Q: What does r²SCAN give for Y₄CoSi₂ in P3̄, trigonal?
A: The unit cell volume (63 atoms) is 1465 Å³ and the volume per atom is 23.25 Å³.

Task: estimate the r²SCAN result for MgSn₂WO₆ in R3, rhombohedral.
Answer: unit cell volume (hexagonal axes) 493.8 Å³, number of formula units Z 3 and volume per atom 16.46 Å³

Task: estimate the r²SCAN result for Nb₂MoOs in Fm3̄m, cubic.
Answer: unit cell volume (Z = 4) 260.5 Å³

Task: estimate the N12 result for YAgAl in Imm2, orthorhombic.
Answer: unit cell volume 252.9 Å³ and number of atoms in the cell 12

Q: What does PET-OMAD-S (machine-learned potential) give for CaZnO2 in Pmmn?
A: The unit cell volume is 92.08 Å³, the number of atoms in the cell is 8 and the volume per atom is 11.51 Å³.

Task: estimate the r²SCAN result for ZrTaNb in I4mm, tetragonal.
Answer: unit cell volume 118.4 Å³ and number of formula units Z 2

Q: What does GGA-PBEsol give for Y₃Pt₂Si₃ in Cmcm, orthorhombic?
A: The unit cell volume (Z = 4) is 608.7 Å³.

Task: estimate the r²SCAN result for PtPd₃Ge₂ in P6̄m2, hexagonal.
Answer: unit cell volume (6 atoms) 90.64 Å³

Q: What does GGA-PBEsol give for CaB₂C₂ in I4/mcm, tetragonal?
A: The unit cell volume (20 atoms) is 207.6 Å³ and the volume per atom is 10.38 Å³.

Q: What does optB86b-vdW give for Cr₅Ge₃ in I4/mcm, tetragonal?
A: The unit cell volume (Z = 4) is 402.9 Å³.

Task: estimate the GGA-PBEsol result for A15 V₃Ga.
Answer: unit cell volume 105.3 Å³ and number of atoms in the cell 8

Q: What does SevenNet-l3i5 (machine-learned potential) give for Rb3NbO8 in I-42m?
A: The unit cell volume is 428.9 Å³ and the number of formula units Z is 2.

Task: estimate the rigid-ion Morse (force field) result for B1 CaO.
Answer: unit cell volume (Z = 4) 108.9 Å³

Task: estimate the r²SCAN result for LiTlPaS₃ in Cmcm, orthorhombic.
Answer: unit cell volume 604.6 Å³ and number of atoms in the cell 24

Task: estimate the r²SCAN result for Sr3Ir4Si4 in I-43m.
Answer: unit cell volume (Z = 2) 432.3 Å³

Task: estimate the GGA-PBEsol result for Zr₂Sn in I4/mcm, tetragonal.
Answer: unit cell volume 266.7 Å³ and number of atoms in the cell 12

Q: What does r²SCAN give for Si₂N₂O in Cmc2₁, orthorhombic?
A: The unit cell volume is 237.4 Å³ and the number of formula units Z is 4.

Task: estimate the MACE-MPA-0 (machine-learned potential) result for Mg₂BeHgZn₂Te₆ in C2, monoclinic.
Answer: unit cell volume 747.5 Å³, number of atoms in the cell 24 and volume per atom 31.15 Å³

Task: estimate the GGA-PBEsol result for AuInS₂ in P3m1, trigonal.
Answer: unit cell volume (Z = 1) 96.64 Å³

Q: What does r²SCAN give for ordered Cs₀.₆Na₀.₄Br in Pmmm, orthorhombic?
A: The unit cell volume is 782.6 Å³ and the number of atoms in the cell is 20.

Task: estimate the r²SCAN result for Lu₂PH₃ in P3̄m1, trigonal.
Answer: unit cell volume (Z = 1) 72.54 Å³

Q: What does MACE-MPA-0 (machine-learned potential) give for rhombohedral perovskite LaGaO₃?
A: The unit cell volume (hexagonal axes, 30 atoms) is 363.9 Å³.

Q: What does r²SCAN+rVV10 give for YCBr in C2/m?
A: The unit cell volume (Z = 4) is 257.2 Å³.

Task: estimate the r²SCAN+rVV10 result for La₂MnO₄ in I4/mmm, tetragonal.
Answer: unit cell volume (14 atoms) 194.0 Å³